Calculated properties

r2SCAN predicts that Hf₂ZrCN₂ (space group Pm) has a volume of the conventional unit cell (Z = 2) of 144.1 Å³. rev-vdW-DF2 predicts that In₂GaAlAs₄ (space group I4̄) has a volume of the conventional unit cell of 422.7 Å³ and a number of atoms in the cell of 16. MACE-MPA-0 (machine-learned potential) gives MgIn₂SiO₆ (space group P6̄m2) a volume of the conventional unit cell (10 atoms) of 118.4 Å³ and a volume per atom of 11.84 Å³. r2SCAN predicts that L12 PuPd₃ (remark: not the ground state) has a volume of the conventional unit cell of 70.51 Å³ and a number of formula units Z of 1. PBEsol gives LuBiAl₂O₆ (space group P4/mmm) a volume of the conventional unit cell of 101.8 Å³ and a number of formula units Z of 1. optB88-vdW predicts that CuAg₃ (space group P6₃/mmc) has a volume of the conventional unit cell (8 atoms) of 131.6 Å³. r2SCAN predicts that Ca3Lu4O9 (space group R32) has a volume of the conventional unit cell (hexagonal axes, Z = 3) of 691.0 Å³. MACE-MPA-0 (machine-learned potential) gives Cu2ZnIn2Se4S (space group Cm) a volume of the conventional unit cell (Z = 2) of 487.2 Å³ and a volume per atom of 24.36 Å³.